DFT results

| Compound | Symmetry | Method | Total spin moment per formula unit [μB] |
|---|---|---|---|
| Rb2CdPd3F12 | C2/m, #12 | r2SCAN | 0.00 |